Computed values

MoWRh2Co4 (Amm2, orthorhombic)
functional: r²SCAN
remark: doubtful
cell volume: 201.4 Å³
number of formula units Z: 2